Calculated properties

Within PET-MAD-S 1.6+D3(BJ) (machine-learned potential), C10H10F6BrN2P (C2/m) (remark: without LO-TO splitting) is found to have a highest zone-center phonon frequency of 3228 cm-1.
Within r²SCAN, a neutral Au vacancy (4-fold site) in Sr2Au3Al4Sb (P-4m2) (30-atom cell) is found to have a density of states within about 0.4 eV of the Fermi level of 0.360 states/eV per atom.
Within r²SCAN, antiperovskite La3AlC is found to have a states at the Fermi level of 0.62 per eV per atom.
CsCuPTeSe2 (P2_1/c) was studied in r²SCAN, where its shear modulus equals 7 GPa and its Young's modulus equals 18 GPa.